First-principles data

[PET-OMAD-S (machine-learned potential)] monoclinic HfTaC2 (Cm, monoclinic): unit-cell volume = 276.1 Å³, number of atoms in the cell = 24
[DFT-LDA] orthorhombic AlZrZn2 (Amm2, orthorhombic): volume of the unit cell (8 atoms) = 129.0 Å³, volume per atom = 16.13 Å³
[GGA-PBE] L10 FePd (P4/mmm): unit cell volume (2 atoms) = 27.69 Å³, volume per atom = 13.84 Å³
[r²SCAN+rVV10] tetragonal YNi2Cu4 (I4/mmm, tetragonal): unit-cell volume = 183.9 Å³, number of formula units Z = 2
[GGA-PBE] rhombohedral Al2NTe (R-3m, rhombohedral): unit cell volume (hexagonal axes, 12 atoms) = 191.2 Å³
[rVV10] tetragonal PTe (I4/mmm, tetragonal): conventional cell volume (8 atoms) = 214.1 Å³
[r²SCANh] orthorhombic Cs3AgCu2Te2S (Cmcm, orthorhombic): cell volume (36 atoms) = 1465 Å³
[SevenNet-l3i5 (machine-learned potential)] SrCaAu2As2 (Imm2): cell volume V = 584.8 Å³, number of formula units Z = 4
[GGA-PBE] hexagonal LiTmNi (P-62m, hexagonal): unit-cell volume = 158.7 Å³, number of atoms in the cell = 9
[PBE+U] MnI3O9 (P21): cell volume V (Z = 2) = 410.8 Å³
[HSE06 hybrid DFT] triclinic CuWO4 (P-1): conventional cell volume (12 atoms) = 136.7 Å³
[r2SCAN meta-GGA] hexagonal Cs2Li7Pt14 (P-6, hexagonal): cell volume = 458.2 Å³, number of formula units Z = 1